First-principles data

Ba2CaIn3Sn4 (P-4m2) was studied in r2SCAN meta-GGA, where its E_above_hull equals 89 meV/atom, its cohesive energy (E_coh) equals 3.16 eV/atom, its DOS at the Fermi level equals 0.49 per eV per atom, its unrenormalized Sommerfeld coefficient γ0 equals 11.7 mJ/(mol K²), its density equals 5.78 g cm⁻³ and its DFT+SOC formation energy equals -0.526 eV/atom.
PdRhO₂ (R-3m, rhombohedral) was studied in r2SCAN meta-GGA, where its vib. entropy (50 K) equals 6.0 J/(mol K), its vib. entropy (100 K) equals 20.8 J/(mol K), its vib. entropy (200 K) equals 50.8 J/(mol K), its vib. entropy (298 K) equals 76.8 J/(mol K), its vib. entropy (600 K) equals 135.6 J/(mol K) and its vib. entropy (1000 K) equals 183.6 J/(mol K).
Cr₄Ru (I4/m, tetragonal) was studied in PBEsol+DMFT, where its Sommerfeld coefficient equals 18.810 mJ/(mol K²).
Within PBEsol+DMFT at 600 K with a fixed double counting, ZrNiGe (Pnma, orthorhombic) is found to have a smaller of the magnetic-ion shares of the valence and conduction band edge states in DMFT, taken as 0 when no gap exists or a wide band sets it of 0.00 % and an electronic heat capacity coefficient by DMFT of 1.74 mJ/(mol K²).
Within r2SCAN meta-GGA, perovskite LiEuH₃ is found to have a vib. entropy (50 K) of 9.5 J/(mol K), a vib. entropy (100 K) of 24.0 J/(mol K), a vib. entropy (200 K) of 49.0 J/(mol K), a vib. entropy (298 K) of 72.5 J/(mol K), a vib. entropy (600 K) of 132.5 J/(mol K) and a vib. entropy (1000 K) of 188.5 J/(mol K).
Within DFT (PBEsol), Al2STe2 (Imm2) is found to have a lowest zone-center optical phonon frequency (negative if imaginary) of 70.55 cm^-1, an average high-frequency dielectric constant of 7.082, an average linear thermal expansion coefficient at 300 K of 8.912 ppm/°C, a Grüneisen parameter at 300 K of 0.458, a heat capacity at constant pressure (300 K) of 113.15 J/(mol K) and a standard entropy at 298.15 K of 171.30 J/(mol K).
Within DFT (PBEsol), PtCu₃ (P6₃/mmc, hexagonal) is found to have a lowest zone-center optical phonon frequency (negative if imaginary) of 71.96 cm^-1, an average linear thermal expansion coefficient at 300 K of 11.88 ppm/°C, a linear thermal expansivity normal to the c-axis at 300 K of 10.86 ppm/°C, a linear thermal expansion coefficient parallel to the c axis at 300 K of 13.92 ppm/°C, a Grüneisen parameter at 300 K of 2.148 and a heat capacity at constant pressure (300 K) of 97.80 J/(mol K).
Within r2SCAN meta-GGA, Ni₂Zn₁₁ is found to have a volumetric change from elements to compound of -4.71 %, an enthalpy of formation of -209 kJ/mol, an energy with respect to the most stable combination of other phases of -112 kJ/mol, a Young modulus of 141 GPa, a B of 118 GPa and an isotropic shear modulus G of 54 GPa.
Sr₂Pd₃Cu (R-3m, rhombohedral) was studied in r2SCAN meta-GGA, where its E_above_hull equals 0.0 meV/atom, its cohesive energy (E_coh) equals 3.84 eV/atom, its DOS at the Fermi level equals 0.38 per eV per atom, its unrenormalized Sommerfeld coefficient γ0 equals 5.40 mJ/(mol K²) and its density equals 7.82 g cm⁻³.
CuSbSe (Pmn21) was studied in r2SCAN, harmonic, where its ω_upper/ω_lower of the lowest phonon gap (r2SCAN, 1 if none) equals 1, its r2SCAN zero-point vibrational energy equals 22.6 meV/atom and its phonon entropy at 298 K calculated with r2SCAN equals 123.3 J/(mol K).
CuInGa (P42/mmc) was studied in r2SCAN meta-GGA, where its E_above_hull equals 50 meV/atom, its cohesive energy (E_coh) equals 3.08 eV/atom, its DOS at the Fermi level equals 0.31 per eV per atom, its unrenormalized Sommerfeld coefficient γ0 equals 2.19 mJ/(mol K²) and its density equals 7.45 g cm⁻³.
Within r2SCAN meta-GGA, RuNbO₄ (I4₁md, tetragonal) is found to have a vib. entropy (50 K) of 4.2 J/(mol K), a vib. entropy (100 K) of 20.4 J/(mol K), a vib. entropy (200 K) of 63.0 J/(mol K), a vib. entropy (298 K) of 102.6 J/(mol K), a vib. entropy (600 K) of 191.4 J/(mol K) and a vib. entropy (1000 K) of 264.0 J/(mol K).
Within PBEsol+DMFT, MoWGe4 (Cmmm) (at 12 GPa) is found to have a Sommerfeld coefficient of 2.268 mJ/(mol K²).
Ba3MgSi2O8 (P-3) was studied in r2SCAN meta-GGA, where its CV at 50 K equals 59 J/(mol K), its CV at 100 K equals 130 J/(mol K), its CV at 200 K equals 214 J/(mol K), its CV at 298 K equals 260 J/(mol K), its CV at 600 K equals 318 J/(mol K) and its CV at 1000 K equals 336 J/(mol K).
tantalum phosphide (TaP) (P-6m2, hexagonal) was studied in a learned potential, harmonic, at constant volume, on a structure that the potential relaxed and DFT didn't, where its MLIP harmonic CV(298 K) equals 43.0 J/(mol K).
brannerite-type thorium titanate (ThTi2O6) was studied in r2SCAN meta-GGA, where its vib. entropy (50 K) equals 15.3 J/(mol K), its vib. entropy (100 K) equals 45.9 J/(mol K), its vib. entropy (200 K) equals 116.1 J/(mol K), its vib. entropy (298 K) equals 177.3 J/(mol K), its vib. entropy (600 K) equals 311.4 J/(mol K) and its vib. entropy (1000 K) equals 420.3 J/(mol K).